| Crystal | Symmetry | Method | Free path beyond which half of the heat is carried at 300 K by the Boltzmann equation in r2SCAN [nm] | Share of the heat-carrying phonons' scattering that is by four-phonon collisions at 300 K by the Boltzmann equation in r2SCAN [%] |
|---|---|---|---|---|
| tetragonal La2Sc2Ga2O | I4/mmm, No. 139 | r²SCAN | 80.5 | 5.2 |
| γ-manganese sulfide | P6_3mc, No. 186 | r²SCAN | 141.5 | 30.8 |